First-principles data

formula; space group; system; method; remark; result
SrMg2N2; P-3m1; interstitial H; the study of a defect (r²SCAN, against HSE06's band edges); -; E_form (mid-gap Fermi level, growth conditions favoring the defect) 0.79 eV
ScCrS3; P6322; -; a study of an altermagnet's splitting in HSE06 (with r²SCAN+rVV10's k-mesh correction); from a coarse k-mesh; mean altermagnetic spin-splitting energy calculated with the HSE06 hybrid functional 0.039 eV